DFT results

Compound	Symmetry	Case	Functional	Remark	Result
BaUI6	Cc	-	r²SCAN+rVV10	-	magnetization M 0.2 μ_B/atom
MgWC₂	R3̄m, #166	-	r2SCAN meta-GGA	-	modulus of elasticity in shear 147 GPa; E-modulus 360 GPa
MgTiNi2Bi2	I-42d	at 600 K	r2SCAN meta-GGA	-	lattice contribution to the thermal conductivity parallel to a 3.3 W/(m·K); b-axis lattice thermal conductivity 3.3 W/(m·K); κ_L,c 3.1 W/(m·K)
Ti(PO₄)F	C2/c, #15	-	r2SCAN meta-GGA	-	specific isochoric heat capacity c_v at T = 298 K 0.719 J/g·K
Ba₂Au₄Zn₃Al	P4̄m2, #115	-	r2SCAN meta-GGA	-	modulus of elasticity in shear 14.6 GPa; E-modulus 40.8 GPa; Poisson's coefficient ν 0.40; crystallographic density D_x 9.41 g/cc; modulus of hydrostatic compression 66.0 GPa; universal anisotropic index 4.9
BaBiO(BO₃)	C2/m, #12	-	r2SCAN meta-GGA	-	average on-site force constant of Ba 82 N/m; average on-site force constant of Bi 275 N/m; average on-site force constant of B 630 N/m; average on-site force constant of O 256 N/m
Hf₄PtN₂	Cmcm, #63	-	r2SCAN meta-GGA	-	maximum ρλ over the transport axes 35.0 ×10⁻¹⁶ Ω m²
BAl₄AsSb₄	R3m, #160	-	PET-OMAD-S (machine-learned potential)	-	bulk modulus B 56 GPa
LaPdZn₂Ga	Imm2, #44	-	r2SCAN meta-GGA	-	magnitude of the Pd quadrupole coupling constant 174 MHz; highest pure quadrupole resonance frequency of palladium 50.9 MHz; principal EFG component V_zz at the Ga site 1.07 ×10²¹ V/m²; (V_xx − V_yy)/V_zz at the Ga site 0.32; magnitude of the Ga quadrupole coupling constant 4.41 MHz; highest pure quadrupole resonance frequency of gallium 2.24 MHz
ordered Ba₀.₅Ca₀.₅Te₂	P4/nbm, #125	-	HSE06 hybrid DFT	-	cell volume per atom 35 Å^3/atom
ordered In₀.₇₅Ga₀.₂₅As	Pm3̄m, #221	-	DFT (PBEsol)	-	average DOS within approximately ±0.4 eV of the Fermi level 0.506 states/eV per atom
Y₄CNS₂	P2/m, #10	-	HSE06 hybrid DFT	-	average DOS within approximately ±0.2 eV of the Fermi level 0.192 states/eV per atom
YAgGa₅	P4/mmm, #123	-	r2SCAN meta-GGA	-	reflectance at 450 nm 68 %; reflectance at 550 nm 69 %; reflectance at 633 nm 68 %; reflectance at 650 nm 68 %
KBaSeI	P4/mmm, #123	-	r2SCAN meta-GGA	-	ΔE_f -2.0 eV per atom
(Al₂O₃)₀.₇₇(TiO₂)₀.₂₃ glass	-	-	r²SCAN+rVV10	a learned potential made the glass	specific heat capacity in the harmonic approximation at 100 K 0.220 J/g·K; specific heat capacity in the harmonic approximation at 150 K 0.390 J/g·K; specific heat capacity in the harmonic approximation at 200 K 0.541 J/g·K; specific heat capacity in the harmonic approximation at 250 K 0.665 J/g·K; specific heat capacity in the harmonic approximation at 300 K 0.763 J/g·K; specific heat capacity in the harmonic approximation at 400 K 0.897 J/g·K
Nb₄MoIr₅	P4/mmm, #123	-	r2SCAN meta-GGA	-	electronic DOS at the Fermi energy 0.77 per eV per atom